DFT results

* C [R-3m]: rVV10 (remark: doubtful: the cell's symmetry or starting geometry may have kept it from a lower structure) unit-cell volume (hexagonal axes, 12 atoms) 110.0 Å³
* hexagonal strontium palladium phosphide SrPdP [P63/mmc]: HSE03+SOC unit-cell volume 132.2 Å³, number of formula units Z 2
* CaLaAl2Si2 [P-3m1]: LAK unit-cell volume 137.6 Å³, number of atoms in the cell 6, volume per atom 22.93 Å³
* trigonal Cd3Mg3Se5Te [P3m1]: r2SCAN unit-cell volume (12 atoms) 344.5 Å³
* LiScS2 [P-3m1]: PBEsol unit-cell volume (Z = 1) 69.67 Å³
* orthorhombic ordered Sn0.5Si0.25Ge0.25O2 [Imm2]: LAK unit-cell volume (24 atoms) 252.1 Å³, volume per atom 10.50 Å³
* gallium(III) antimonide: PBE unit-cell volume (Z = 4) 240.3 Å³
* Cu2GaAlSe4 [I-4]: r2SCAN unit-cell volume 346.9 Å³, number of formula units Z 2, volume per atom 21.68 Å³